Calculated properties

Q: What does r2SCAN meta-GGA give for a small electron polaron in Ga4SnS7 (No. 7)?
A: The EST is 0.05 eV, the level position below the CBM is 1.19 eV and the distortion energy E_dist is 1.14 eV.

Q: What does r2SCAN meta-GGA give for hole self-trapping in B2AsP (No. 115) (remark: no self-trapped carrier was found)?
A: The EST is 0.00 eV.

Q: What does r2SCAN meta-GGA give for hole self-trapping in Zn3BeS4 (No. 121) (remark: no self-trapped carrier was found)?
A: The EST is 0.00 eV.

Task: estimate the r2SCAN meta-GGA result for a self-trapped electron in stannite CuZn2InS4 (I-42m) (remark: no self-trapped carrier was found).
Answer: EST 0.00 eV

Task: estimate the r2SCAN meta-GGA result for a small electron polaron in Sr2ZnS3 (No. 62) (remark: no self-trapped carrier was found).
Answer: EST 0.00 eV

Q: What does r2SCAN meta-GGA give for a small electron polaron in Cu3N (No. 221) (remark: no self-trapped carrier was found)?
A: The EST is 0.00 eV.

Q: What does r2SCAN meta-GGA give for a self-trapped hole in Pa3Rh3Sb4 (I-43d) (remark: no self-trapped carrier was found)?
A: The EST is 0.00 eV.

Task: estimate the r2SCAN+rVV10 result for hole self-trapping in I-Cu2WS4 (No. 121) (remark: no self-trapped carrier was found).
Answer: EST 0.00 eV

Q: What does r2SCAN+rVV10 give for hole self-trapping in CdAl4Sb4S (No. 160) (remark: no self-trapped carrier was found)?
A: The EST is 0.00 eV.

Task: estimate the r2SCAN meta-GGA result for hole self-trapping in Ba3SrZn2W2O12 (No. 160).
Answer: EST 0.55 eV, height of the level above the top of the valence band 1.80 eV and distortion energy E_dist 1.25 eV